Computed values

* Au₃Pd₁₂Nb [P4/mmm]: r2SCAN total spin magnetic moment with spin-orbit coupling 0.77 μB per formula unit
* BiYLa [I4/mmm]: r²SCAN+rVV10 total spin magnetic moment with spin-orbit coupling 0.49 μB per formula unit